HSE06 predicts that Ta2O5 (space group Pm-3m) has a unit cell volume (21 atoms) of 665.3 Å³.
PBEsol predicts that MnFe3Ni2 (space group P4mm) has a unit cell volume of 67.97 Å³, a number of atoms in the cell of 6 and a volume per atom of 11.33 Å³.